Mg2PdAl (P63/mmc) | DFT (r2SCAN) | unit-cell volume: 143.9 Å³ | number of atoms in the cell: 8 | volume per atom: 17.99 Å³
MgMn2GeO6 (R3) | DFT (r2SCAN) (remark: not the ground state) | unit cell volume (hexagonal axes): 299.8 Å³ | number of atoms in the cell: 30